Q: What does optB88-vdW give for Ba2SSe (R-3m)?
A: The unit-cell volume (hexagonal axes) is 414.9 Å³ and the number of formula units Z is 3.

Task: estimate the r2SCAN+rVV10 result for PtCOI$_2$ (C2/c, #15).
Answer: unit-cell volume 1126 Å³, number of formula units Z 8 and volume per atom 28.16 Å³

Task: estimate the HSE06 hybrid DFT result for Ta$_6$IrRh (Pm-3, #200).
Answer: unit-cell volume (Z = 1) 135.3 Å³

Q: What does r2SCAN+D3(BJ) give for P$_2$Sb$_2$S$_3$ (R-3m, #166)?
A: The unit-cell volume (hexagonal axes) is 438.9 Å³ and the number of formula units Z is 3.

Task: estimate the DFT (PBEsol) result for Co$_3$NiIn$_2$ (Amm2, #38).
Answer: unit-cell volume (Z = 2) 161.0 Å³

Task: estimate the DFT (PBEsol) result for PdNi$_2$ (Immm, #71).
Answer: unit-cell volume 71.37 Å³ and number of formula units Z 2

Q: What does r2SCAN meta-GGA give for Ba3Ni2O6 (I4/mmm)?
A: The unit-cell volume is 328.5 Å³, the number of atoms in the cell is 22 and the volume per atom is 14.93 Å³.

Task: estimate the DFT (PBEsol) result for Tl$_2$Pd$_3$Se$_4$ (Fmmm, #69).
Answer: unit-cell volume 827.1 Å³ and number of formula units Z 4

Q: What does mBEEF give for RhPtAl$_2$ (I4/mmm, #139)?
A: The unit-cell volume is 107.9 Å³ and the number of formula units Z is 2.

Q: What does r2SCAN+rVV10 give for K3TeCl (Pnma)?
A: The unit-cell volume is 762.4 Å³ and the number of atoms in the cell is 20.

Q: What does r2SCAN+D4 give for CuAlCOCl4 (P-1)?
A: The unit-cell volume (Z = 2) is 370.6 Å³.

Task: estimate the DFT (PBE) result for L21 Co$_2$ZnGe.
Answer: unit-cell volume (16 atoms) 189.8 Å³ and volume per atom 11.86 Å³

Q: What does DFT (PBE) give for ordered Si$_{0.5}$Ge$_{0.5}$ (I-4m2, #119)?
A: The unit-cell volume is 69.40 Å³ and the number of atoms in the cell is 4.

Q: What does DFT (PBE) give for ordered Cd$_{0.5}$Zn$_{0.5}$Se (P-4m2, #115)?
A: The unit-cell volume is 106.1 Å³ and the number of atoms in the cell is 4.

Q: What does optB86b-vdW give for CdCN$_2$ (cadmium cyanamide) (I-42d, #122)?
A: The unit-cell volume is 531.7 Å³, the number of formula units Z is 8 and the volume per atom is 16.61 Å³.

Task: estimate the PET-MAD-S 1.6 (machine-learned potential) result for TaNbC2 (R-3m).
Answer: unit-cell volume (hexagonal axes) 134.6 Å³ and number of formula units Z 3